Calculated properties

CaMg2As2 (space group P-3m1) by HSE06@PBE → calculated direct band gap 2.407 eV